Calculated properties

Rb2NaIrCl6 (I4/m) by DFT-LDA => min. optical phonon freq. at Γ (imag. as negative) 51.70 cm⁻¹